Computed values

r2SCAN+rVV10 run on Y2MgPo4 [Pnma] finished: cell volume V (28 atoms) = 1037 Å³, volume per atom = 37.05 Å³
DFT (r2SCAN) run on BaCu [Cmcm] finished: cell volume V = 283.2 Å³, number of formula units Z = 4, volume per atom = 35.40 Å³
DFT-PBE run on zirconium disilicide (ZrSi2) [Fm-3m] finished: cell volume V (Z = 4) = 249.9 Å³
MACE-MPA-0 (machine-learned potential) run on lanthanum orthochromite (LaCrO3) [Pm-3m] (remark: not the ground state) finished: cell volume V (Z = 1) = 60.65 Å³